BiMgVO5 in P21/c was studied in r2SCAN, where its Cv(50 K) equals 27.2 J/(mol K), its Cv(100 K) equals 66.4 J/(mol K), its Cv(200 K) equals 121.6 J/(mol K), its Cv(298 K) equals 150.4 J/(mol K), its Cv(600 K) equals 183.2 J/(mol K) and its Cv(1000 K) equals 192.8 J/(mol K).
Sr3Pd2Al3 in Pnma was studied in r2SCAN, where its formation energy relative to the convex hull equals 95 meV atom⁻¹, its cohesive energy of the solid equals 3.54 eV atom⁻¹, its D(EF) equals 0.67 per eV per atom, its bare electronic specific heat coefficient γ equals 12.64 mJ/(mol K²) and its crystallographic density Dx equals 4.51 g/cm3.
MgZrCoRh in F-43m was studied in r2SCAN, where its formation energy relative to the convex hull equals 62 meV atom⁻¹, its cohesive energy of the solid equals 4.85 eV atom⁻¹, its D(EF) equals 0.39 per eV per atom, its bare electronic specific heat coefficient γ equals 3.64 mJ/(mol K²) and its crystallographic density Dx equals 7.36 g/cm3.
HfTi2Ir9 in P-3m1 was studied in PET-OMAD-S (machine-learned potential), where its mean linear thermal expansivity at 300 K equals 7.352 10⁻⁶/K, its Grüneisen γ(300 K) equals 2.266, its constant-pressure heat capacity at 300 K equals 289.6 J/(mol K) and its entropy at 298.15 K equals 410.5 J/(mol K).
NbS in P-6m2 was studied in r2SCAN, where its Cv(50 K) equals 6.4 J/(mol K), its Cv(100 K) equals 21.2 J/(mol K), its Cv(200 K) equals 38.0 J/(mol K), its Cv(298 K) equals 43.8 J/(mol K), its Cv(600 K) equals 48.2 J/(mol K) and its Cv(1000 K) equals 49.2 J/(mol K).
HfFe4Pd in F-43m was studied in PBEsol+DMFT, where its Sommerfeld coefficient equals 180.84 mJ/(mol K²).
BaPb8As6 in R-3 was studied in r2SCAN+rVV10, where its formation energy relative to the convex hull equals 16 meV atom⁻¹, its cohesive energy of the solid equals 3.31 eV atom⁻¹, its D(EF) equals 0.03 per eV per atom, its bare electronic specific heat coefficient γ equals 1.1 mJ/(mol K²), its crystallographic density Dx equals 8.19 g/cm3 and its formation energy per atom including spin-orbit coupling equals -0.235 eV atom⁻¹.
Zr2CSb in R-3m was studied in r2SCAN, where its formation energy relative to the convex hull equals 84 meV atom⁻¹, its cohesive energy of the solid equals 6.22 eV atom⁻¹, its D(EF) equals 0.51 per eV per atom, its bare electronic specific heat coefficient γ equals 4.76 mJ/(mol K²), its crystallographic density Dx equals 7.19 g/cm3 and its formation energy per atom including spin-orbit coupling equals -0.835 eV atom⁻¹.